{"compound": "skutterudite CeP₁₂Ru₄", "method": "r2SCAN+rVV10", "m_spin(Ce) [Bohr magnetons]": 0.67}
{"compound": "CeIr₂ intermetallic", "space_group": "Fd-3m, cubic", "method": "BLYP", "m_spin(Ce) [Bohr magnetons]": 0.41}